Simulation summary

Formula  Symmetry  Functional  Remark  Result
BaCu2Ge  R-3m, no. 166  r2SCAN meta-GGA  -  cell volume (hexagonal axes, Z = 3) 264.5 Å³
As2Te2Se  R-3m  r2SCAN+D4  -  unit cell volume (hexagonal axes, 15 atoms) 402.4 Å³
gamma-orthorhombic B  -  HSE06 hybrid DFT  -  volume of the unit cell (28 atoms) 193.5 Å³
Y2CuAl3  P63/mmc, no. 194  SevenNet-l3i5 (machine-learned potential)  -  unit cell volume (12 atoms) 233.8 Å³
Rh6AuIn5  Cmmm, no. 65  r2SCAN meta-GGA  -  unit cell volume (24 atoms) 391.0 Å³
Ti2WAl3  P2/m, no. 10  GGA-PBEsol  -  unit cell volume 92.41 Å³; number of formula units Z 1
C12H18Cd2Cl4N6S2  P-1  HSE06+D3  -  unit-cell volume (Z = 1) 536.2 Å³
Nb3Cr  Fm-3m, no. 225  GGA-PBEsol  -  cell volume 254.3 Å³; number of atoms in the cell 16
YNi2Si2  I4/mmm, no. 139  r2SCAN+SOC  -  volume of the conventional unit cell (10 atoms) 147.9 Å³
K2Cu2SeTe  P-6m2  GGA-PBEsol  -  unit cell volume 155.4 Å³; number of atoms in the cell 6; volume per atom 25.91 Å³
Ruddlesden-Popper Sr2TiO4  I4/mmm  r2SCAN+D3(BJ)-ATM  -  unit cell volume 188.9 Å³; number of formula units Z 2
BiTeO4  Cc  r2SCAN+rVV10  -  unit cell volume (48 atoms) 661.0 Å³; volume per atom 13.77 Å³
CdZnS2  Pm  Stillinger-Weber (force field)  -  cell volume V 355.8 Å³; number of formula units Z 4
Ni3Cu3Sn2  Pmm2, no. 25  optB88-vdW  -  volume of the unit cell (Z = 1) 109.2 Å³; volume per atom 13.65 Å³
Mg5Sb2Te2  P-3m1, no. 164  rev-vdW-DF2  -  unit cell volume 237.8 Å³; number of atoms in the cell 9; volume per atom 26.42 Å³
FePd3Ni2  P2/m, no. 10  SevenNet-l3i5 (machine-learned potential)  -  volume of the conventional unit cell (Z = 1) 80.29 Å³
SrCa5Ge2O2  I4/mmm  r2SCAN+rVV10  -  unit-cell volume (20 atoms) 428.0 Å³
CaRuSi  P4/nmm, no. 129  GGA-PBE  -  volume of the conventional unit cell (6 atoms) 121.6 Å³
La3Pt2NiIn3  P-62m  r2SCAN+rVV10  -  cell volume (Z = 1) 207.8 Å³
VS2IBr  P-1, no. 2  HSE06+D3  -  unit cell volume 251.2 Å³; number of formula units Z 2; volume per atom 25.12 Å³
BaCr4InO7  F-43m  MACE-MPA-0 (machine-learned potential)  -  unit-cell volume (Z = 4) 765.6 Å³
RbScVBr6  P-31c  r2SCAN+U+rVV10  -  volume of the unit cell 608.9 Å³; number of atoms in the cell 18
ZnAlBO4  I-4, no. 82  DFT-LDA  -  volume of the conventional unit cell 138.0 Å³; number of atoms in the cell 14
LiRaCl3  I4/mcm, no. 140  r2SCAN meta-GGA  -  unit-cell volume 487.6 Å³; number of formula units Z 4; volume per atom 24.38 Å³
TiS3  P21/m, no. 11  GGA-PBE  -  volume of the unit cell 166.5 Å³; number of atoms in the cell 8; volume per atom 20.81 Å³
Ba3Pd2Ag7  R-3m, no. 166  r2SCAN meta-GGA  -  cell volume (hexagonal axes) 839.4 Å³; number of atoms in the cell 36
Rb3ScAs2O6  P-3m1, no. 164  r2SCAN meta-GGA  -  unit cell volume 211.4 Å³; number of atoms in the cell 12
Na2O  Fm-3m  vdW-DF3-opt2  -  unit cell volume (Z = 4) 169.0 Å³
BeTiIrAl  F-43m, no. 216  B1WC  -  unit-cell volume 208.2 Å³; number of formula units Z 4
IrCuAl2  Fm-3m, no. 225  vdW-DF3-opt2  -  volume of the conventional unit cell (16 atoms) 214.9 Å³
Mn2Si  I4/mmm, no. 139  OFR2  -  unit-cell volume (Z = 2) 62.58 Å³
Sc3V3Tl2C2  P-4m2, no. 115  r2SCAN meta-GGA  doubtful  cell volume V 164.1 Å³; number of formula units Z 1